r2SCAN+U run on rhombohedral WScF6 (R-3) finished: Sc–F nearest-neighbor distance = 2.02 angstrom, W–F nearest-neighbor distance = 2.07 angstrom
r2SCAN run on triclinic InHg2KF8 (P-1) finished: In–F nearest-neighbor distance = 2.07 angstrom, Hg–F nearest-neighbor distance = 2.09 angstrom, K–F nearest-neighbor distance = 2.55 angstrom
r2SCAN+rVV10 run on monoclinic Ba4PBr2Cl (P2/m) finished: Ba–P nearest-neighbor distance = 3.10 angstrom, Ba–Cl nearest-neighbor distance = 3.19 angstrom, Ba–Br nearest-neighbor distance = 3.32 angstrom
r2SCAN+rVV10 run on trigonal WPb2Li2O6 (P-3) finished: W–O nearest-neighbor distance = 1.92 angstrom, Li–O nearest-neighbor distance = 1.93 angstrom, Pb–O nearest-neighbor distance = 2.20 angstrom
r2SCAN run on orthorhombic SnZnTi (Cmmm) finished: Ti–Zn nearest-neighbor distance = 2.81 angstrom, Ti–Sn nearest-neighbor distance = 2.86 angstrom
r2SCAN+rVV10 run on monoclinic C13H9FN2O4 (P2_1) finished: H–N nearest-neighbor distance = 1.02 angstrom, C–H nearest-neighbor distance = 1.08 angstrom, C–O nearest-neighbor distance = 1.20 angstrom, C–N nearest-neighbor distance = 1.37 angstrom, nearest-neighbour C–C distance = 1.38 angstrom, C–F nearest-neighbor distance = 1.40 angstrom
r2SCAN+rVV10 run on monoclinic Np2LiRb3S6 (C2/m) finished: Np–S nearest-neighbor distance = 2.71 angstrom, Li–S nearest-neighbor distance = 2.81 angstrom, Rb–S nearest-neighbor distance = 3.25 angstrom
r2SCAN+rVV10 run on monoclinic Ba6SbTe2I3 (C2/m) finished: Ba–Sb nearest-neighbor distance = 3.38 angstrom, Ba–Te nearest-neighbor distance = 3.44 angstrom, Ba–I nearest-neighbor distance = 3.58 angstrom